DFT results

Task: estimate the r²SCAN result for KLu2NbO6 (potassium lutetium niobium oxide) (space group C2/m).
Answer: volume of the conventional unit cell 536.5 Å³, number of formula units Z 4 and volume per atom 13.41 Å³